Computed values

- Ca3 La1 Rh2 (C2/m): r²SCAN colour CIELAB (L*) 75, colour CIELAB (a*) 3, colour CIELAB (b*) 1, colour CIELAB (C*) 3
- As1 Pb2 Pd3 (Cmc21): r²SCAN colour CIELAB (L*) 81, colour CIELAB (a*) 0.00, colour CIELAB (b*) 3, colour CIELAB (C*) 3
- Mg2 Rh3 Si1 (Cmmm): r²SCAN colour CIELAB (L*) 77, colour CIELAB (a*) 0.00, colour CIELAB (b*) 3, colour CIELAB (C*) 3
- Cu1 Ge1 La1 (P63/mmc): r²SCAN colour CIELAB (L*) 71, colour CIELAB (a*) 4, colour CIELAB (b*) 2, colour CIELAB (C*) 5